Computed values

* Gd$_{2}$O$_{3}$ (gadolinium oxide) in C2/m: DFT (PBE) volume of the unit cell (10 atoms) 144.7 Å³, volume per atom 14.47 Å³
* ZnCd5S5Se in P2: r²SCAN+D3(BJ)-ATM volume of the unit cell (Z = 1) 294.5 Å³
* YbOSe in P4/nmm: r2SCAN meta-GGA volume of the unit cell 115.0 Å³, number of formula units Z 2, volume per atom 19.16 Å³
* HfCu$_{6}$Ga$_{6}$ in Immm: r2SCAN meta-GGA volume of the unit cell (26 atoms) 359.3 Å³
* TaZrCGe in P$\bar{6}$m2: r²SCAN+SOC volume of the unit cell (Z = 2) 121.7 Å³
* Sr$_{2}$RuAuZn$_{6}$ in C2/m: HSE12s (remark: doubtful) volume of the unit cell 458.2 Å³, number of formula units Z 2
* CsRbAu$_{2}$Cl$_{6}$ in I$\bar{4}$m2: r²SCAN+D3 volume of the unit cell 578.2 Å³, number of formula units Z 2
* W$_{2}$GeC in P6$_{3}$/mmc: vdW-DF2 volume of the unit cell 116.1 Å³, number of formula units Z 2
* MgTi2O4 in I41/a: r²SCAN+U volume of the unit cell 314.4 Å³, number of atoms in the cell 28, volume per atom 11.23 Å³
* Hf3Ti2In in Cmmm: MACE-MPA-0 (machine-learned potential) volume of the unit cell (12 atoms) 245.3 Å³
* Co$_{2}$Pd$_{2}$Ni$_{3}$ in C2/m: DFT (PBEsol) volume of the unit cell (Z = 2) 164.0 Å³, volume per atom 11.71 Å³
* WIr$_{3}$O$_{8}$ in Cmmm: MACE-MPA-0 (machine-learned potential) volume of the unit cell 273.5 Å³, number of atoms in the cell 24, volume per atom 11.40 Å³
* BaSr in P$\bar{3}$m1: HSE06 hybrid DFT volume of the unit cell 251.2 Å³, number of formula units Z 2
* ordered Cs$_{0.6}$Li$_{0.4}$F in I2$_{1}$3: r2SCAN meta-GGA volume of the unit cell 806.8 Å³, number of atoms in the cell 40
* Zr$_{3}$Mo$_{3}$CN$_{5}$ in P3m1: MACE-MPA-0 (machine-learned potential) volume of the unit cell 137.3 Å³, number of atoms in the cell 12, volume per atom 11.44 Å³
* C$_{6}$H$_{6}$N$_{2}$O$_{5}$ in P2$_{1}$/c: r²SCAN+D3(BJ) volume of the unit cell (Z = 4) 740.9 Å³, volume per atom 9.749 Å³